compound & symmetry & functional & real permittivity ε′ at 633 nm & imaginary part of the relative permittivity at 633 nm \\
\hline
Zn$_2$AuAg$_8$ & No. 12 & DFT (r2SCAN) & -19 & 2.8 \\
Ba2Ag4GeSb3 & P-4m2 & r²SCAN+rVV10 & 5.8 & 8.6 \\
AuCaSi & No. 12 & DFT (r2SCAN) & 3.0 & 15 \\
Sr2PdAu4Ge3 & P-4m2 & DFT (r2SCAN) & -0.81 & 16 \\
Pd$_6$Sr$_2$As & No. 12 & DFT (r2SCAN) & -2.8 & 14 \\
Y2Ni3AuSi4 & P-4m2 & DFT (r2SCAN) & 0.19 & 13 \\
MgPd3Ga & Cmcm & DFT (r2SCAN) & -8.1 & 8.5 \\
ZnRh$_2$NiSc$_4$ & No. 166 & DFT (r2SCAN) & -2.5 & 7.6 \\
Ir$_2$Ag$_3$LiO$_6$ & No. 12 & DFT (r2SCAN) & 9.6 & 4.2 \\
Ni$_3$MgSi$_2$ & No. 191 & DFT (r2SCAN) & -5.4 & 22 \\
Zr2CuAl2 & C2/m & DFT (r2SCAN) & -2.2 & 15 \\
OsNiBa$_2$O$_6$ & No. 164 & r²SCAN+U & 6.9 & 0.66 \\
Mg$_{23}$La$_6$ & No. 225 & DFT (r2SCAN) & -15 & 18 \\
InHfCu$_2$ & No. 194 & DFT (r2SCAN) & 9.8 & 25 \\
CuCa$_2$As$_2$ & No. 12 & DFT (r2SCAN) & 15 & 11 \\
Cu$_2$La & No. 141 & DFT (r2SCAN) & -13 & 15 \\
Ti$_4$CO$_5$ & No. 12 & r²SCAN+U & 1.6 & 4.1 \\
Sn$_4$InIr$_3$Sr$_2$ & No. 115 & DFT (r2SCAN) & -1.9 & 15 \\
AlCu$_2$Mg$_2$ & No. 71 & DFT (r2SCAN) & -7.8 & 13 \\
AlPd$_6$Se$_2$ & No. 107 & DFT (r2SCAN) & -9.7 & 24 \\
Th2Zn17-type Zn$_{17}$Dy$_2$ & - & DFT (r2SCAN) & -0.18 & 28 \\
Mg4Co7Sb6 & Im-3m & DFT (r2SCAN) & 3.5 & 21 \\
SnPdSm & No. 62 & DFT (r2SCAN) & 1.3 & 13 \\
Ca$_3$Tl$_5$Cl$_{12}$ & No. 189 & r²SCAN+rVV10 & 2.7 & 0.64 \\